{"compound": "NpOI", "space_group": "P4/nmm, tetragonal", "method": "r2SCAN+rVV10", "electron effective mass m* [m_0]": 9.00}
{"compound": "vanadium molybdenum nitride (V3MoN4)", "space_group": "Fmm2, orthorhombic", "method": "r2SCAN meta-GGA", "density ρ [g/cm³]": 7.11, "formation energy ΔEcp relative to the most competing phases [meV/atom]": 9, "crystal binding energy relative to isolated atoms [eV/atom]": 6.00, "DOS at EF [per eV per atom]": 0.29}
{"compound": "potassium cadmium fluoride (KCd2F5)", "space_group": "Immm, orthorhombic", "system": "(100) facet, thickness t = 7.0 Å", "method": "r2SCAN meta-GGA", "surface electron affinity [eV]": 3.31}
{"compound": "barium tin antimonide (Ba2Sn3Sb)", "space_group": "Fmmm, orthorhombic", "method": "r2SCAN meta-GGA", "bare conduction-electron plasma energy Ep [eV]": 3.57, "minimum unscreened plasma energy over polarizations [eV]": 3.03, "lowest plasmon energy [eV]": 10.40, "fraction of incident sunlight absorbed by an opaque specimen [%]": 49, "light transmittance τv of a 10 nm layer [%]": 29, "hyperbolic bandwidth [eV]": 0.00}
{"compound": "rubidium potassium silver antimonide (Rb2KAg3Sb2)", "space_group": "R-3m, rhombohedral", "system": "ε_biax = -1% in the (10-10) plane", "method": "DFT (PBEsol)", "remark": "doubtful", "hole conductivity effective mass (directional harmonic mean) [m_0]": 0.621}
{"compound": "trirutile-type MgBi2O6", "system": "uniaxial [110] strain of +1.5%", "method": "DFT (PBEsol)", "mean atomic volume [Å³/atom]": 13.0}
{"compound": "ZnSe(001) with a LaGa2 overlayer", "method": "r2SCAN with HSE06 band edges", "remark": "this method failed its lab check", "barrier height ΦBn [eV]": 0.64, "barrier height ΦBp [eV]": 1.65}
{"compound": "FePaGe2O8", "space_group": "I-4m2, tetragonal", "method": "r2SCAN+U", "density of states effective mass for electrons [m_0]": 23, "Nc at 300 K [per cm³]": 2.7e+21, "ΔE to next CB (same spin) [eV]": 0.00, "hole mass [m_0]": 2.3, "hole DOS effective mass [m_0]": 6.1, "effective DOS Nv (T = 300 K) [per cm³]": 3.8e+20}
{"compound": "Ba2ScO3F", "space_group": "I4mm", "method": "r2SCAN with HSE06 band edges", "p-type pinning level above the valence band edge [eV]": 0.74, "n-type doping limit (E_CBM − EF) [eV]": 0.97}
{"compound": "amorphous SiN (atomic ratio Si:N = 42.9:57.1)", "system": "Sn replacing Si (SnSi), site-averaged", "method": "HSE06 hybrid DFT", "remark": "this method missed its lab check in oxides; a learned potential made the glass; only 3 of 6 sites gave a value", "vertical charge transition level above the VBM, charge 0 to -1 [eV]": 3.94, "unrelaxed charge transition level, energy below E_CBM, 0 → -1 in the 0 geometry [eV]": 0.31}
{"compound": "SrMg2Au2Ga2", "space_group": "R-3m", "method": "r2SCAN meta-GGA", "ΔEf [eV/atom]": -0.58}
{"compound": "rhodium chromium germanide (Rh2CrGe)", "space_group": "I4/mmm, tetragonal", "method": "r2SCAN meta-GGA", "electric field gradient Vzz at Rh [×10²¹ V/m²]": 2.44, "(Vxx − Vyy)/Vzz at the Rh site": 0.00, "electric field gradient Vzz at Cr [×10²¹ V/m²]": -0.58, "(Vxx − Vyy)/Vzz at the Cr site": 0.00, "Cr quadrupolar coupling magnitude [MHz]": 2.10, "maximum chromium nuclear quadrupole resonance (NQR) frequency [MHz]": 1.05}